compound  space group  theory  result
CaCuO₃SScSr  #129  DFT (r2SCAN)  total spin moment per formula unit 0.00 μB
IrOsP₇Si  #7  DFT (r2SCAN)  total moment μ_tot 0.00 μB per formula unit
CaH₆IrLi  #160  DFT (r2SCAN)  total magnetic moment 0.00 μB/formula unit
Zr2P3S  P4mm  r2SCAN+rVV10  magnetic moment 0.00 μB per formula unit